Simulation summary

We ran DFT-HSE06 on Sc2Pd3Sn2 (R3m) and found that its unit cell volume (hexagonal axes) is 402.8 Å³ and its number of formula units Z is 3.

We ran vdW-DF on rhombohedral Cd1 In4 P4 Se1 (R3m) and found that its conventional cell volume (hexagonal axes) is 857.3 Å³ and its number of formula units Z is 3.

We ran DFT-r2SCAN on monoclinic Gd3 O36 Sb1 Ta12 (Cm) and found that its unit cell volume (104 atoms) is 1325 Å³ and its volume per atom is 12.74 Å³.

When hexagonal Ba2 Cu1 S3 (P-6) is calculated with SevenNet-l3i5 (machine-learned potential), the unit-cell volume (Z = 1) is 213.0 Å³ and the volume per atom is 35.51 Å³.

We ran DFT-r2SCAN on rhombohedral C2 Si1 Zr1 (R3m) and found that its volume of the unit cell (hexagonal axes) is 160.3 Å³, its number of formula units Z is 3 and its volume per atom is 13.36 Å³.

We ran DFT-HSE06 on rhombohedral Cs1 Li3 Nb1 S12 Ta3 (R-3) and found that its cell volume V (hexagonal axes, 60 atoms) is 1182 Å³.

When cubic As3 Ga4 P1 (P-43m) is calculated with DFT-r2SCAN, the unit cell volume is 176.7 Å³, the number of formula units Z is 1 and the volume per atom is 22.09 Å³.

When trigonal Ag1 Au1 In2 Ni1 (P3m1) is calculated with DFT-HSE06, the cell volume V (5 atoms) is 95.78 Å³.

We ran DFT-r2SCAN on Ti3MoGe4Sb4 (C2/m) and found that its unit cell volume (Z = 4) is 889.9 Å³ and its volume per atom is 18.54 Å³.

When tetragonal Mg1 Sr2 Zn1 (P4/mmm) is calculated with DFT-HSE06, the volume of the conventional unit cell is 134.7 Å³ and the number of atoms in the cell is 4.

We ran DFT-PBEsol on tetragonal Bi1 Mg2 Pd1 (P4/mmm) and found that its volume of the unit cell is 82.70 Å³, its number of atoms in the cell is 4 and its volume per atom is 20.67 Å³.

When zeta phase FeZn13 is calculated with MACE-MPA-0 (machine-learned potential), the volume of the unit cell is 406.4 Å³ and the number of formula units Z is 2.

When tetragonal Fe3 Ni1 Zr8 (P422) is calculated with optB88-vdW, the cell volume is 222.7 Å³ and the number of formula units Z is 1.

When triclinic Hg2 O1 (P-1) is calculated with rVV10, the cell volume V (6 atoms) is 121.5 Å³.

When cubic Be2 Cs1 H5 (P4_132) is calculated with DFT-r2SCAN, the unit cell volume (32 atoms) is 400.3 Å³.

When monoclinic Gd1 I6 K2 Tl1 (C2) is calculated with DFT-r2SCAN, the conventional cell volume is 978.8 Å³ and the number of atoms in the cell is 20.